DFT results

Crystal & Symmetry & Functional & Reflectance (450 nm) [%] & Reflectance (550 nm) [%] & Reflectance (633 nm) [%] & Reflectance (650 nm) [%] \\
\hline
Mg2Sn5 & Pmmn & r²SCAN & 78 & 78 & 79 & 80 \\
intermetallic Ca$_6$ZnGa & I4/mmm & r²SCAN & 47 & 68 & 76 & 76 \\
intermetallic BaPt$_2$Ga$_3$ & Cmcm & r²SCAN & 48 & 56 & 54 & 54 \\
rhodium boride (Rh$_5$B$_4$) & P6$_3$/mmc & r²SCAN & 44 & 44 & 50 & 50 \\
La6CoPdPt2 & R3 & r²SCAN & 51 & 52 & 56 & 56 \\
hafnium zirconium bismuth arsenide (HfZrBiAs) & P-3m1 & r²SCAN & 49 & 45 & 45 & 45 \\
niobium vanadium copper silicide (NbVCu$_2$Si$_4$) & P4mm & r²SCAN & 48 & 55 & 56 & 55 \\
SrAcZn2 & Fm-3m & r²SCAN & 74 & 62 & 59 & 58 \\
Ti$_3$PN & Cmcm & r²SCAN & 49 & 55 & 58 & 57 \\
copper niobium sulfide (CuNb$_2$S$_4$) & P3m1 & r²SCAN+rVV10 & 39 & 36 & 37 & 36 \\
intermetallic CaZrNbIr$_2$ & I-4m2 & r²SCAN & 42 & 39 & 41 & 42 \\
NaSbPo2 & C2/c & r²SCAN+rVV10 & 55 & 56 & 55 & 55 \\
titanium manganese boride (TiMnB$_4$) & P6/mmm & r²SCAN & 47 & 54 & 54 & 54 \\
intermetallic Fe$_6$GaAl & P4/mmm & r²SCAN & 55 & 65 & 70 & 70 \\
lithium silver germanide (Li$_3$Ag$_2$Ge$_3$) & Pn-3m & r²SCAN & 72 & 77 & 77 & 78 \\
intermetallic Sc$_2$RhGa & P4/mmm & r²SCAN & 45 & 49 & 52 & 52 \\
intermetallic Pd$_3$Pt$_4$Al$_2$ & C2/m & r²SCAN & 59 & 65 & 65 & 65 \\
Y3Ni4Zn4 & Immm & r²SCAN & 61 & 64 & 63 & 64 \\
YMgRhSi2 & C2/m & r²SCAN & 47 & 48 & 48 & 48 \\
copper gallium germanide (Cu$_{12}$Ga$_3$Ge) & P4/mmm & r²SCAN & 58 & 73 & 76 & 77 \\
intermetallic Ag$_3$Sn$_4$ & C2/m & r²SCAN & 73 & 79 & 78 & 79 \\
platinum indium telluride (Pt$_2$InTe$_3$) & P-3m1 & r²SCAN+rVV10 & 56 & 57 & 56 & 57 \\
intermetallic Ca$_6$Pd$_5$ & Immm & r²SCAN & 47 & 64 & 70 & 71 \\
yttrium hafnium nitride (Y$_2$HfN$_3$) & I4/mmm & r²SCAN & 16 & 4 & 40 & 53 \\